DFT results

Task: estimate the r2SCAN result for Fe2Ni3 (space group P4/mmm).
Answer: heat of formation -0.11 eV per atom

Task: estimate the r2SCAN+rVV10 result for Cl<sub>6</sub>CsLiRu (space group P312, trigonal).
Answer: heat of formation -1.44 eV per atom

Task: estimate the PBEsol result for Ga1 K1 Mg2 S4 (space group I4̄2m, no. 121).
Answer: heat of formation -1.18 eV per atom

Q: What does r2SCAN give for B<sub>2</sub>GeNi<sub>6</sub> (space group Immm, orthorhombic)?
A: The heat of formation is -0.24 eV per atom.

Task: estimate the r2SCAN+rVV10 result for Ga<sub>5</sub>KRh<sub>4</sub> (space group P4/nmm, tetragonal).
Answer: heat of formation -0.53 eV per atom

Q: What does r2SCAN give for IrPt<sub>5</sub>Rh<sub>4</sub> (space group P-1, triclinic)?
A: The heat of formation is -0.01 eV per atom.

Q: What does r2SCAN give for HfSn<sub>3</sub>Ta<sub>2</sub> (space group Fmmm, orthorhombic)?
A: The heat of formation is -0.14 eV per atom.

Task: estimate the r2SCAN result for In<sub>3</sub>P<sub>2</sub>Sb (space group Cm, monoclinic).
Answer: heat of formation -0.28 eV per atom